Within r²SCAN, VInSe3 in P2_1/m, No. 11 is found to have a stiffness coefficient c44 of 27.1 GPa, a stiffness coefficient c55 of 15.8 GPa, a stiffness coefficient c66 of 24.7 GPa, a stiffness coefficient c15 of -19.4 GPa, a stiffness coefficient c25 of -1.4 GPa and a stiffness coefficient c35 of -8.9 GPa.

Within r²SCAN, AlRh2Si in Cmcm, No. 63 is found to have a stiffness coefficient c44 of 88.6 GPa, a stiffness coefficient c55 of 51.5 GPa and a stiffness coefficient c66 of 42.5 GPa.

Within r2SCAN+rVV10, C4H12AgNS5 in Cc is found to have a stiffness coefficient c44 of 6.1 GPa, a stiffness coefficient c55 of 6.7 GPa, a stiffness coefficient c66 of 3.7 GPa, a stiffness coefficient c15 of 0.1 GPa, a stiffness coefficient c25 of 0.5 GPa and a stiffness coefficient c35 of 1.1 GPa.

Within r2SCAN+rVV10, Ba6Sb3O2 in I4/mmm, No. 139 is found to have a stiffness coefficient c11 of 51.1 GPa, a stiffness coefficient c12 of 34.4 GPa, a stiffness coefficient c13 of 23.6 GPa, a stiffness coefficient c33 of 64.9 GPa, a stiffness coefficient c44 of 13.8 GPa and a stiffness coefficient c66 of 26.7 GPa.

Within r²SCAN, GaBiCa2O6 in P2_1/c, No. 14 is found to have a stiffness coefficient c46 of 7.4 GPa.

Sn3Rh7 in C2/m, No. 12 was studied in r²SCAN, where its stiffness coefficient c44 equals 110 GPa, its stiffness coefficient c55 equals 73.9 GPa, its stiffness coefficient c66 equals 108 GPa, its stiffness coefficient c15 equals 20.0 GPa, its stiffness coefficient c25 equals 16.4 GPa and its stiffness coefficient c35 equals -21.6 GPa.

ZnC8O4F4·4H2O in P-1, No. 2 was studied in r2SCAN+rVV10, where its stiffness coefficient c44 equals 18.9 GPa, its stiffness coefficient c55 equals 30.0 GPa, its stiffness coefficient c66 equals 15.7 GPa, its stiffness coefficient c14 equals -4.8 GPa, its stiffness coefficient c15 equals -17.9 GPa and its stiffness coefficient c16 equals 7.8 GPa.

Cr11NiS16 in P-1, No. 2 was studied in r²SCAN, where its stiffness coefficient c11 equals 160 GPa, its stiffness coefficient c12 equals 55.0 GPa, its stiffness coefficient c13 equals 39.4 GPa, its stiffness coefficient c22 equals 123 GPa, its stiffness coefficient c23 equals 54.1 GPa and its stiffness coefficient c33 equals 153 GPa.

Within r²SCAN, IrPdZnAl in P4mm is found to have a stiffness coefficient c11 of 288 GPa, a stiffness coefficient c12 of 163 GPa, a stiffness coefficient c13 of 163 GPa, a stiffness coefficient c33 of 247 GPa, a stiffness coefficient c44 of 108 GPa and a stiffness coefficient c66 of 118 GPa.

Mg3Pt2Au in P4/mmm was studied in r²SCAN, where its stiffness coefficient c11 equals 179 GPa, its stiffness coefficient c12 equals 80.6 GPa, its stiffness coefficient c13 equals 103 GPa, its stiffness coefficient c33 equals 139 GPa, its stiffness coefficient c44 equals 74.3 GPa and its stiffness coefficient c66 equals 59.2 GPa.

Ti3O in Cmmm, No. 65 was studied in r²SCAN, where its stiffness coefficient c44 equals 69.0 GPa, its stiffness coefficient c55 equals 99.1 GPa and its stiffness coefficient c66 equals 116 GPa.

Within r2SCAN+rVV10, ZnBa2Sb2 in Ibam, No. 72 is found to have a stiffness coefficient c11 of 71.2 GPa, a stiffness coefficient c12 of 19.4 GPa, a stiffness coefficient c13 of 18.4 GPa, a stiffness coefficient c22 of 77.9 GPa, a stiffness coefficient c23 of 13.4 GPa and a stiffness coefficient c33 of 77.3 GPa.

Within r²SCAN, La2MnIr2 in Immm is found to have a stiffness coefficient c11 of 150 GPa, a stiffness coefficient c12 of 70.0 GPa, a stiffness coefficient c13 of 83.7 GPa, a stiffness coefficient c22 of 151 GPa, a stiffness coefficient c23 of 62.4 GPa and a stiffness coefficient c33 of 149 GPa.

Within r2SCAN+rVV10 and r2SCAN, InAsS4 in I-4 is found to have a stiffness coefficient c16 of 0.5 GPa.

Sn3Zr5Sb in P6_3/mcm, No. 193 was studied in r²SCAN, where its stiffness coefficient c11 equals 213 GPa, its stiffness coefficient c12 equals 72.6 GPa, its stiffness coefficient c13 equals 56.4 GPa, its stiffness coefficient c33 equals 208 GPa and its stiffness coefficient c44 equals 64.8 GPa.

Within r2SCAN+rVV10, C20H24N2O10 in P-1, No. 2 is found to have a stiffness coefficient c11 of 55.8 GPa, a stiffness coefficient c12 of 27.9 GPa, a stiffness coefficient c13 of 25.2 GPa, a stiffness coefficient c22 of 29.8 GPa, a stiffness coefficient c23 of 18.4 GPa and a stiffness coefficient c33 of 49.9 GPa.